Calculated properties

We ran r²SCAN+rVV10 on AlPS4 (P-42c) (at 300 K) and found that its median free path (heat carriers) is 14 nm, its median speed (heat carriers) is 3.9 km/s and its median lifetime (heat carriers) is 3.1 ps.

When hexagonal Gd$_2$O$_3$ is calculated with r²SCAN+SOC, the largest spin moment on one atom is 6.730 μB and the largest orbital moment on one atom, in size is 0.004 μB.